Calculated properties

Within r2SCAN+rVV10, BaSrGaGeN (P21/m) is found to have an energy above hull of 19 meV/atom, a cohesive energy of 4.01 eV/atom and a density of 5.12 g/cm³. AgTmP2Se6 (P-31c, trigonal) was studied in r2SCAN+rVV10 (remark: 4f levels left out), where its energy above hull equals 0.0 meV/atom and its density equals 5.38 g/cm³. Within r²SCAN, TcRb3H8 (I-42m, tetragonal) is found to have an energy above hull of 0.0 meV/atom, a cohesive energy of 2.56 eV/atom and a density of 3.39 g/cm³. Within r2SCAN+rVV10, C10H8AgCuN5O8 (P-1, triclinic) is found to have an energy above hull of 330 meV/atom, a cohesive energy of 4.89 eV/atom and a density of 2.48 g/cm³. Within r²SCAN, Na3Y(PO4)2 (C2/m) is found to have an energy above hull of 11 meV/atom, a cohesive energy of 5.40 eV/atom and a density of 3.33 g/cm³. Cr2PO4Br (P21/c, monoclinic) was studied in r2SCAN+U, where its energy above hull equals 12 meV/atom and its density equals 3.99 g/cm³. Within r²SCAN, BiIrSe (P213) is found to have an energy above hull of 0.0 meV/atom, a cohesive energy of 4.30 eV/atom, a density of 12.49 g/cm³ and a formation energy with spin-orbit coupling of -0.275 eV/atom. Experimentally, it has a density of 12.82 g/cm³ (pyrite type, 298 K, ordered, X-ray density). Within r²SCAN, ZrLi4F8 (Pnma, orthorhombic) is found to have an energy above hull of 0.0 meV/atom, a cohesive energy of 5.00 eV/atom and a density of 3.51 g/cm³. Within r²SCAN, beta-Mo2NdRbO8 (remark: 4f levels left out) is found to have an energy above hull of 0.0 meV/atom and a density of 4.47 g/cm³. Ca3Tb2PuN6 (C2/m) was studied in r²SCAN (remark: 4f levels left out), where its energy above hull equals 4 meV/atom, its density equals 7.19 g/cm³ and its net moment without 4f moments equals 2 μB per formula unit. Within r2SCAN+rVV10, AlMnLa3Se7 (P63, hexagonal) is found to have an energy above hull of 0.0 meV/atom, a cohesive energy of 5.11 eV/atom and a density of 5.68 g/cm³. C13H14O3 (P-1, triclinic) was studied in r2SCAN+rVV10, where its energy above hull equals 187 meV/atom, its cohesive energy equals 4.94 eV/atom and its density equals 1.38 g/cm³. Within r²SCAN, Cu3Ag2F8 (C2/m, monoclinic) is found to have an energy above hull of 66 meV/atom, a cohesive energy of 3.45 eV/atom and a density of 5.21 g/cm³. HfEr2Rb2Te6 (C2/m, monoclinic) was studied in r2SCAN+rVV10 (remark: 4f levels left out), where its energy above hull equals 19 meV/atom, its density equals 5.86 g/cm³ and its formation energy with spin-orbit coupling equals -1.420 eV/atom. Ni(NH3)4(SCN)2 (C2/m, monoclinic) was studied in r2SCAN+rVV10, where its energy above hull equals 48 meV/atom, its cohesive energy equals 3.90 eV/atom and its density equals 1.68 g/cm³. Within r²SCAN, PbCs2F6 (P-3m1, trigonal) is found to have an energy above hull of 0.0 meV/atom, a cohesive energy of 3.71 eV/atom, a density of 5.45 g/cm³ and a formation energy with spin-orbit coupling of -2.624 eV/atom.